Simulation summary

Task: estimate the HSE06 result for Pb at the Si position (Pb_Si) (site 2 of 2) in tetragonal ordered Sn₀.₂₅Si₀.₂₅Ge₀.₅ (P4̄m2) (1-in-6 replacement) (remark: doubtful: it includes the strain energy of another functional's geometry).
Answer: substitution energy 0.49 eV

Task: estimate the HSE06 result for N at the P position (N_P) in orthorhombic CsPO₂H₂ (Pnma) (1-in-8 replacement).
Answer: substitution energy 5.03 eV

Task: estimate the PBEsol result for Bi substituting for Ga in chalcopyrite CuGaTe2 (I-42d) (1 in 8).
Answer: substitution energy 1.40 eV

Task: estimate the PBEsol result for Hf at the Ag position (Hf_Ag) in chalcopyrite AgAlTe₂ (1-in-10 replacement) (remark: doubtful).
Answer: substitution energy 2.42 eV

Task: estimate the HSE06 result for As substituting for Sn in a sheet of TiNiSnS3 (1 in 6) (remark: doubtful: it includes the strain energy of another functional's geometry).
Answer: substitution energy -0.21 eV

Task: estimate the PBEsol result for Sn at the Pb position (Sn_Pb) in hexagonal Zr₅Pb₃ (P6₃/mcm) (1-in-12 replacement).
Answer: substitution energy -0.83 eV

Q: What does r2SCAN give for vanadium at the W position in hexagonal ZnWN₂ (P6₃mc) (1-in-8 replacement) (remark: doubtful: two programs disagree under PBEsol)?
A: The substitution energy is -0.64 eV.

Task: estimate the PBEsol result for Ge substituting for As in Cu9SbAs2S12 (I-42m) (1 in 4) (remark: doubtful: it relaxed to a cell whose proportions differ from the given one's by over 8%).
Answer: substitution energy -1.18 eV

Task: estimate the PET-MAD-S 1.6 (machine-learned potential) result for Si at the Ga position (Si_Ga) in triclinic Ba₂Mg₂Ga (P1̄) (1-in-6 replacement).
Answer: substitution energy 0.14 eV

Task: estimate the r2SCAN+rVV10 result for Pb at the Pd position (Pb_Pd) in monoclinic PdTe₅ (P2/m) (1-in-4 replacement) (remark: doubtful: it includes the strain energy of another functional's geometry).
Answer: substitution energy 0.91 eV

Q: What does PET-MAD-S 1.6 (machine-learned potential) give for Nb at the Ru position (Nb_Ru) in orthorhombic RuB₂ (1-in-8 replacement)?
A: The substitution energy is 0.51 eV.

Q: What does HSE06 give for Ge at the Si position (Ge_Si) in chalcopyrite ZnSiAs₂ (1-in-8 replacement) (remark: doubtful: it includes the strain energy of another functional's geometry)?
A: The substitution energy is 0.19 eV.